crystal & case & theory & net spin moment at charge +1 [Bohr magnetons] & net spin moment at charge 0 [Bohr magnetons] & net spin moment at charge -2 [Bohr magnetons] \\
\hline
monoclinic hafnia & hydrogen–aluminum complex (H_i–Al_Hf) & HSE06 hybrid DFT & 1 & 0 & 0 \\